Simulation summary

r2SCAN+D3(BJ) run on C14H24Si2 [C2/m] finished: conventional cell volume (80 atoms) = 760.4 Å³
SCAN+rVV10 run on Ni2P2Zr [P-3m1] finished: conventional cell volume (5 atoms) = 70.80 Å³
MACE-MPA-0 (machine-learned potential) run on Pb2CdSSe2 [Immm] finished: conventional cell volume = 326.1 Å³, number of formula units Z = 2
GGA-PBEsol run on B4HfTa [P6/mmm] finished: conventional cell volume = 56.09 Å³, number of atoms in the cell = 6
PET-OMat-S+D3(BJ) (machine-learned potential) run on CClN [Pmmn] finished: conventional cell volume (Z = 2) = 121.5 Å³
PET-MAD-S 1.6+D3(BJ) (machine-learned potential) run on AsSe4Tl3Zn [P1] finished: conventional cell volume (Z = 1) = 254.7 Å³
GGA-PBEsol run on Al4C4LiNa3 [P-6m2] finished: conventional cell volume = 177.7 Å³, number of formula units Z = 1
GGA-PBE run on Ti2W2CoCu3 [I4mm] finished: conventional cell volume = 223.7 Å³, number of atoms in the cell = 16, volume per atom = 13.98 Å³
r²SCAN run on Be2MgZr2 [P4/mbm] finished: conventional cell volume (Z = 2) = 169.1 Å³
LAK run on GaO4Sr2 [I4/mmm] finished: conventional cell volume (Z = 2) = 195.5 Å³
r2SCAN+D4 run on Al3BiO6 [P-3] finished: conventional cell volume (20 atoms) = 227.8 Å³
r²SCAN run on CaNb2S6 [P1] finished: conventional cell volume (Z = 7) = 1450 Å³, volume per atom = 23.02 Å³
r²SCAN run on GaLaSe2 [Pmc2_1] finished: conventional cell volume (Z = 2) = 200.1 Å³, volume per atom = 25.01 Å³
vdW-DF-C09 run on HfLaPt2 [Amm2] finished: conventional cell volume (Z = 2) = 168.3 Å³, volume per atom = 21.04 Å³
BEEF-vdW run on AsSb3Se3Te3 [Pm] finished: conventional cell volume (Z = 1) = 318.5 Å³, volume per atom = 31.85 Å³
r²SCAN run on Cd5S2Se3 [Imm2] finished: conventional cell volume = 548.1 Å³, number of formula units Z = 2
r2SCAN+rVV10 run on CaB3O3(OH)5·4H2O [P2_1/c] finished: conventional cell volume = 938.4 Å³, number of formula units Z = 4, volume per atom = 8.090 Å³
PET-OMat-S (machine-learned potential) run on Ca2InSn [P4/mmm] finished: conventional cell volume (Z = 1) = 113.3 Å³, volume per atom = 28.33 Å³
r²SCAN run on CrMoNi12Pt2 [Cmmm] finished: conventional cell volume (Z = 2) = 372.7 Å³, volume per atom = 11.65 Å³
MACE-MPA-0 (machine-learned potential) run on ordered In0.5Al0.5P0.5Sb0.5 [Pmm2] finished: conventional cell volume (4 atoms) = 110.5 Å³, volume per atom = 27.62 Å³
MACE-MPA-0+D3(BJ) (machine-learned potential) run on zinc germanate [Cmc2_1] finished: conventional cell volume = 275.3 Å³, number of atoms in the cell = 28, volume per atom = 9.833 Å³
r2SCAN+rVV10 run on rubidium germanium iodide [P2_12_12_1] finished: conventional cell volume = 763.6 Å³, number of formula units Z = 4
PET-OMat-S (machine-learned potential) run on CeGe2Ni2 [I4/mmm] finished: conventional cell volume = 167.1 Å³, number of atoms in the cell = 10, volume per atom = 16.71 Å³
OFR2 run on AlHfZn [I4mm] finished: conventional cell volume (Z = 2) = 99.84 Å³